First-principles data

r2SCAN+D4 run on ZnCdTe2 (space group Pmc21) finished: static dielectric constant = 10.2
r2SCAN shifted to the HSE06 gap with spin–orbit coupling run on rhombohedral Rh3InSnS2 (space group No. 166) finished: refractive index at 589 nm (across c) = 2.91, refractive index at 589 nm (along c) = 3.30
r2SCAN run on monoclinic CaBi2O5 (space group No. 15) finished: electron effective mass = 2.40 m_e
r2SCAN+U run on orthorhombic MnFe6In3GaGeO18 (space group No. 34) finished: volume = 11.2 Å³/atom
r2SCAN run on orthorhombic BiSc2NpO8 (space group No. 65) finished: sizes of spin moments (with spin-orbit coupling, Np) = 0.99 μB
r2SCAN+rVV10 with HSE06 band edges run on Pm-3m NbO(110) on I-42d CuGaSe2(101) (remark: this method failed a lab check: a barrier's change between two metals on one substrate) finished: electron barrier = 0.49 eV, hole barrier = 0.88 eV
r2SCAN run on triclinic Pt4Cu7 (space group No. 1) finished: volume = 13.0 Å³/atom
r2SCAN run on monoclinic Y2RuGeSi (space group No. 12) finished: shear modulus = 63.4 GPa, Young's modulus = 158 GPa, Poisson ratio = 0.25, density = 6.26 g/cm³, hydrostatic bulk modulus = 105 GPa, universal anisotropy index = 0.25